DFT results

| Formula | Theory | Remark | Result |
|---|---|---|---|
| ZnGeN2 (010)/InGa3N4 (010) [wurtzite (11-20)] stack | r2SCAN+rVV10 | - | work of separation per unit area 3.75 J/m2; minimum atom–atom distance between film and substrate 1.88 Å; interfacial dipole 0.38 eV |
| La10Si8O3 (10-10)/Au (110) stack | r2SCAN+rVV10 | - | work of separation per unit area 2.98 J/m2; minimum atom–atom distance between film and substrate 2.36 Å; V_CPD -2.13 eV |
| rhombohedral GeTe (11-20)/YF3 (010) stack | r2SCAN+rVV10 | - | work of separation per unit area 0.222 J/m2; minimum atom–atom distance between film and substrate 2.89 Å; interfacial dipole 0.0971 eV |
| Be (0001) deposited on Ta-terminated Ta2N (0001) (ε-Fe2N structure) | r2SCAN+rVV10 | this method failed its lab check | interface separation energy 4.84 J/m2; work of adhesion (lesser of the work of separation and twice the metal surface energy) 3.99 J/m2; Young's contact angle 0 degrees |
| Cu (111)/Mg2SiO4 (100) stack | r2SCAN+rVV10 | this method failed a lab check: work of separation | work of separation per unit area 0.856 J/m2 |
| TbN (100)/Te (10-10) stack | r2SCAN+rVV10 | - | work of separation per unit area 0.707 J/m2; minimum atom–atom distance between film and substrate 2.15 Å; interfacial dipole -1.10 eV |
| Cu2CdSnS4 (001)/BaI2 (100) stack | r2SCAN+rVV10 | - | work of separation per unit area 0.28 J/m2; minimum atom–atom distance between film and substrate 2.87 Å; interfacial dipole 0.33 eV |
| BeS (110)/ZnSe (110) stack | r2SCAN+rVV10 | - | work of separation per unit area 0.169 J/m2; minimum atom–atom distance between film and substrate 3.39 Å; interfacial dipole -0.0423 eV |
| TaMoN (001)/InSb (100) stack | r2SCAN+rVV10 | this method failed a lab check: work of separation | work of separation per unit area 0.93 J/m2 |
| Ta2C (0001)/AlN (11-20) stack, coincidence cell 4 | r2SCAN+rVV10 | this method failed a lab check: work of separation | work of separation per unit area 2.79 J/m2 |
| cubic ZrO2 (111)/LaOS (110) stack | r2SCAN+rVV10 | - | work of separation per unit area 0.821 J/m2; minimum atom–atom distance between film and substrate 2.62 Å; interfacial dipole 0.996 eV |
| BaO2 (110)/Sr4As2O (110) stack | r2SCAN+rVV10 | - | work of separation per unit area 0.92 J/m2; minimum atom–atom distance between film and substrate 2.37 Å; interfacial dipole -0.87 eV |
| LiBr (100)/K2Se (111) stack | r2SCAN+rVV10 | - | work of separation per unit area 0.163 J/m2; minimum atom–atom distance between film and substrate 3.38 Å; interfacial dipole 0.110 eV |
| Fm-3m Cu(100) on C2/c BiVO4(010) | r2SCAN+rVV10 | this method failed a lab check: work of separation | work of separation per unit area 1.13 J/m2 |
| Al (110)/LaGaO3 (100) stack | r2SCAN+rVV10 | this method failed a lab check: work of separation | work of separation per unit area 1.83 J/m2 |
| Cu2WS4 (001)/BeAl2O4 (101) stack | r2SCAN+rVV10 | - | work of separation per unit area 0.423 J/m2; minimum atom–atom distance between film and substrate 2.21 Å; interfacial dipole -0.386 eV |
| Ge (100)/rhombohedral MoS2 (0001) stack | r2SCAN+rVV10 | - | work of separation per unit area 0.426 J/m2; minimum atom–atom distance between film and substrate 2.63 Å; interfacial dipole -0.288 eV |
| KMgF3 (100)/ZnIn2Se4 (001) stack, coincidence cell 2 | r2SCAN+rVV10 | - | work of separation per unit area 0.649 J/m2; minimum atom–atom distance between film and substrate 2.31 Å; interfacial dipole -1.31 eV |
| Pd (111)/monoclinic MoO2 (10-1) stack, coincidence cell 2 | r2SCAN+rVV10 | - | work of separation per unit area 1.79 J/m2; minimum atom–atom distance between film and substrate 1.99 Å; V_CPD 0.491 eV |
| CuGaSe2 (110)/cubic ZnS (110) stack | r2SCAN+rVV10 | - | work of separation per unit interface area 1.17 J/m2; d_min across the interface 2.23 Å; interfacial dipole 0.09 eV |
| cubic ZrO2 (111)/Cu2O (111) stack | r2SCAN+rVV10 | - | work of separation per unit area 1.30 J/m2; minimum atom–atom distance between film and substrate 1.92 Å; interfacial dipole 0.06 eV |
| I4/mmm Ca2ZnN2(110) on C2/c BiO2(001) | r2SCAN+rVV10 | - | work of separation per unit area 1.80 J/m2; minimum atom–atom distance between film and substrate 2.14 Å; interfacial dipole -1.79 eV |
| W2B (001)/PtSn2 (111) stack | r2SCAN+rVV10 | - | work of separation per unit area 2.60 J/m2; minimum atom–atom distance between film and substrate 2.67 Å; V_CPD 0.864 eV |
| Pt (111) deposited on N-terminated TaN (10−12) (tungsten carbide structure) | r2SCAN+rVV10 | this method failed its lab check | interface separation energy 2.62 J/m2; work of adhesion (lesser of the work of separation and twice the metal surface energy) 2.62 J/m2; Young's contact angle 76 degrees |
| Sn (100)/Bi (01-12) stack | r2SCAN+rVV10 | - | work of separation per unit area 0.741 J/m2; minimum atom–atom distance between film and substrate 3.20 Å; V_CPD 0.0424 eV |
| ZnO (0001)B/Li2O (111) stack, coincidence cell 2 | r2SCAN+rVV10 | - | work of separation per unit area 1.67 J/m2; minimum atom–atom distance between film and substrate 1.83 Å; interfacial dipole -0.466 eV |
| Pa-3 PtP2(100) on Cmcm Sr3Sn2O7(100) | r2SCAN+rVV10 | - | work of separation per unit area 0.89 J/m2; minimum atom–atom distance between film and substrate 1.65 Å; interfacial dipole 4.52 eV |
| Cu3Au (111)/Pt2Si3 (0001) stack | r2SCAN+rVV10 | - | work of separation per unit area 2.50 J/m2; minimum atom–atom distance between film and substrate 2.27 Å; V_CPD 0.69 eV |
| Be (10-10)/ScBO3 (10-14) stack | r2SCAN+rVV10 | this method failed a lab check: work of separation | work of separation per unit area 1.00 J/m2 |
| P6/mmm YB2(11-20) on P63/mmc Be(0001) | r2SCAN+rVV10 | - | work of separation per unit area 2.37 J/m2; minimum atom–atom distance between film and substrate 2.02 Å; V_CPD -2.39 eV |
| Cmc21 MoP2(111) on Pm-3m YPd3(110) | r2SCAN+rVV10 | - | work of separation per unit area 2.98 J/m2; minimum atom–atom distance between film and substrate 2.22 Å; V_CPD 0.40 eV |
| CuZn (110) deposited on La-terminated La2SiO5 (010) (X1 oxyorthosilicate structure) | r2SCAN+rVV10 | this method failed a lab check: a work of adhesion's change between two substrates | interface separation energy 0.95 J/m2; work of adhesion (lesser of the work of separation and twice the metal surface energy) 0.95 J/m2; Young's contact angle 114 degrees |